First-principles data

## Zintl phase NaTl
r2SCAN results
net moment per formula unit: 0.00 μB

## NaAg₃Ga₂ (P6/mmm, no. 191)
r2SCAN results
net moment per formula unit: 0.00 μB

## PtPdCo3Ni (R3m)
r2SCAN+rVV10 results
remark: another spin order may be lower
net moment per formula unit: 7.16 μB

## HfVF₆ (Fm-3m, no. 225)
r2SCAN results
net moment per formula unit: 0.00 μB

## Ba₂CrZn₂As₂O₂ (I4/mmm, no. 139)
r2SCAN results
net moment per formula unit: 0.00 μB

## Li₂FeGeSe₄ (Pmn2₁, no. 31)
HSE06 results
remark: another spin order may be lower
net moment per formula unit: 4.0 μB

## GdAsS (Pnma, no. 62)
r2SCAN results
net moment per formula unit: 0.00 μB

## V4SiTe8 (F-43m)
r2SCAN results
net moment per formula unit: 7.72 μB

## ThSi2-type BaGe₂ (I4₁/amd, no. 141)
r2SCAN+rVV10 results
net moment per formula unit: 0.00 μB

## Au2CoIn (P3m1)
LDA results
remark: another spin order may be lower
net moment per formula unit: 1.41 μB

## K₂PbPdF₆ (Fm-3m, no. 225)
r2SCAN results
net moment per formula unit: 0.00 μB

## Li2AgPb (F-43m)
r2SCAN results
net moment per formula unit: 0.00 μB

## RbKSn₂O₃ (R-3m, no. 166)
HSE06 results
net moment per formula unit: 0.00 μB

## CuAlCr₄S₈ (F-43m, no. 216)
r2SCAN results
net moment per formula unit: 0.00 μB

## K₃As (P6₃/mmc, no. 194)
r2SCAN+rVV10 results
net moment per formula unit: 0.00 μB

## tetragonal Ni₃P
AM05 results
net moment per formula unit: 0.00 μB

## Al₃₈VN₃₉ (P31m, no. 157)
r2SCAN results
remark: the magnetic order is undecided
net moment per formula unit: 2.00 μB

## La4Bi2MgO4 (I4/mmm)
r2SCAN results
net moment per formula unit: 0.00 μB

## Cu₃Ga₂P₄ (Cmcm, no. 63)
r2SCAN+rVV10 results
net moment per formula unit: 0.00 μB

## α-MoO3 (Pnma)
r2SCAN+D4 results
net moment per formula unit: 0.00 μB

## NaCa₃CoO₆ (C2/c, no. 15)
r2SCAN results
net moment per formula unit: 2.00 μB

## CuAu-I GaAlAs₂
r2SCAN results
net moment per formula unit: 0.00 μB

## 1T-VTe2 (P-3m1)
LDA results
remark: other calculations of this phase find no net moment
net moment per formula unit: 0.58 μB

## HfTiNb₄Mn₂P₄ (Pm, no. 6)
RPBE results
remark: another spin order may be lower
net moment per formula unit: 3.72 μB

## CoPd2 (I4/mmm)
r2SCAN+rVV10 results
net moment per formula unit: 2.74 μB

## Ba3P6O6N8 (P-3)
HSE06 results
net moment per formula unit: 0.00 μB

## Si₈C₇ (C222, no. 21)
r2SCAN results
net moment per formula unit: 0.00 μB

## BaTiS3 (P21)
r2SCAN results
net moment per formula unit: 0.00 μB

## Ti₄AuAl₁₁ (I4/mmm, no. 139)
r2SCAN results
net moment per formula unit: 0.00 μB

## CaEuBi (I4/mmm)
r2SCAN+rVV10 results
net moment per formula unit: 0.00 μB

## ThPaBi (I4/mmm, no. 139)
r2SCAN+rVV10 results
remark: the magnetic order is undecided
net moment per formula unit: 0.69 μB

## V₄CAs₃ (P6₃/mmc, no. 194)
r2SCAN results
net moment per formula unit: 0.00 μB